At the optB86b-vdW level, Sn3TaS2 in R3m shows a conventional cell volume (hexagonal axes) of 414.7 Å³ and a number of formula units Z of 3.

According to r2SCAN+rVV10, La4GeP2Se in P2/m has a conventional cell volume (8 atoms) of 227.8 Å³.

According to DFT (PBEsol), FeSi-type OsSi in P213 has a conventional cell volume (Z = 4) of 107.1 Å³.

At the r2SCAN+U level, KCo4(PO4)3 in #58 shows a conventional cell volume (80 atoms) of 982.4 Å³ and a volume per atom of 12.28 Å³.

According to DFT (r2SCAN), PuIn2 in Cmmm (remark: not the ground state; doubtful: it relaxed to a cell whose proportions differ from the given one's by over 8%) has a conventional cell volume (Z = 2) of 155.7 Å³ and a volume per atom of 25.94 Å³.

According to DFT (r2SCAN), Sr4MnAs4 in #137 has a conventional cell volume of 528.1 Å³ and a number of formula units Z of 2.

According to revPBE, Li2TaSbO6 in R3 has a conventional cell volume (hexagonal axes) of 329.6 Å³, a number of atoms in the cell of 30 and a volume per atom of 10.99 Å³.

At the r2SCAN+rVV10 level, LiPd2ScTe2 in I-42d shows a conventional cell volume (24 atoms) of 500.4 Å³.

According to r2SCAN+rVV10, Cs2Ca6Au2PbSb3 in #107 has a conventional cell volume (Z = 2) of 920.6 Å³.

At the DFT (PBE) level, Ti3VO8 in #10 shows a conventional cell volume of 126.6 Å³ and a number of atoms in the cell of 12.

At the DFT (r2SCAN) level, Sr2NbTiO6 in #123 shows a conventional cell volume of 125.8 Å³ and a number of atoms in the cell of 10.

According to hybrid DFT (HSE06), Ti3MoIr2 in Cmmm has a conventional cell volume (12 atoms) of 177.8 Å³.

At the DFT (r2SCAN) level, ScInGa2O6 in #146 shows a conventional cell volume (hexagonal axes) of 326.4 Å³ and a number of formula units Z of 3.

At the DFT (r2SCAN) level, AlInN2 in #26 shows a conventional cell volume of 102.2 Å³ and a number of formula units Z of 2.

According to hybrid DFT (HSE06), Zr3Se2S in #155 has a conventional cell volume (hexagonal axes) of 342.4 Å³, a number of formula units Z of 3 and a volume per atom of 19.02 Å³.

At the MACE-MPA-0 (machine-learned potential) level, In3AlSb3As in #6 shows a conventional cell volume of 261.0 Å³ and a number of formula units Z of 1.

According to DFT (PBEsol), BeZnSTe in R3m has a conventional cell volume (hexagonal axes, 12 atoms) of 250.7 Å³.

According to DFT (r2SCAN), TiMoN2 in #59 has a conventional cell volume (Z = 2) of 77.28 Å³.

According to DFT (r2SCAN), ordered BaSn0.5Ge0.5 in #38 has a conventional cell volume of 292.2 Å³ and a number of atoms in the cell of 8.

At the SevenNet-0 (machine-learned potential) level, Ba3InO in #221 shows a conventional cell volume of 170.4 Å³ and a number of formula units Z of 1.

At the DFT (PBEsol) level, Al3B2Sb5 in #119 shows a conventional cell volume (Z = 2) of 487.7 Å³ and a volume per atom of 24.39 Å³.

At the DFT (PBE) level, rock-salt TiC in #225 shows a conventional cell volume (8 atoms) of 81.38 Å³.

According to PET-MAD-S 1.6 (machine-learned potential), InBN2 in #156 has a conventional cell volume of 42.21 Å³ and a number of formula units Z of 1.

At the PET-OMat-S (machine-learned potential) level, LiMnSeTe in #8 shows a conventional cell volume (8 atoms) of 209.2 Å³.